Calculations on neptunium trifluoride in P6_3/mmc, hexagonal with PBEsol+SOC yield a maximum local spin moment of 3.659 μB and a largest absolute orbital contribution to an atom's magnetic moment of 4.123 μB. Calculations on CsNiO2 in Cmcm (spins ferromagnetic) with PBEsol+SOC yield a maximum local spin moment of 0.603 μB and a largest absolute orbital contribution to an atom's magnetic moment of 0.064 μB. With HSE12, we obtain for TaSmNaKO5 in P4/nmm, tetragonal a maximum local spin moment of 4.998 μB. Calculations on zircon dysprosium vanadate with GGA-PBEsol yield a maximum local spin moment of 4.873 μB. Experiment gives DyVO4 (I41/amd) an ordered moment of 9 μB (for Dy, 1.85 K). Calculations on manganese selenate in Cmcm, orthorhombic with r²SCAN yield a maximum local spin moment of 4.556 μB. In the lab, it shows an ordered moment of 4.76 μB (α, NiSO4 type, for Mn, 5 K, neutron diffraction). With GGA-PBEsol, we obtain for Sr3HfTiMnO9 in P3m1 (on the lattice of Ba3HfTiMnO9) a maximum local spin moment of 2.675 μB. Calculations on FeRbS2 in C2/c, monoclinic (fixed RbFeSe2 cell) with LDA yield a maximum local spin moment of 3.019 μB. With PBEsol+SOC, we obtain for BiRuPb2O6 in Fm-3m, cubic a maximum local spin moment of 1.818 μB and a largest absolute orbital contribution to an atom's magnetic moment of 0.052 μB. Calculations on rutile vanadium dioxide (-0.75% uniaxial strain parallel to [110]) with HSE12 yield a maximum local spin moment of 0.887 μB. Calculations on the (010) face of RuBa2O2Se2 in C2/m, monoclinic (10.0 Å thin film) with r²SCAN yield a maximum local spin moment of 1.312 μB. With LDA, we obtain for MnB in Cmcm (+0.8% biaxial strain in the (010) plane) (remark: doubtful: the pseudopotential, basis or grid may have caused an error) a maximum local spin moment of 1.908 μB. Calculations on Pd4Fe in I4/m, tetragonal (120° magnetic spiral) with LDA yield a maximum local spin moment of 3.212 μB and an energy difference E − E(ferromagnetic start) of 58.21 meV per Fe atom.